First-principles data

compound & space group & theory & effective mass of electrons in the (001) plane [m₀] & electron effective mass along [001] [m₀] \\
\hline
Be$_2$MgBaCl$_8$ & R$\bar{3}$, No. 148 & r2SCAN meta-GGA & 0.73 & 0.80 \\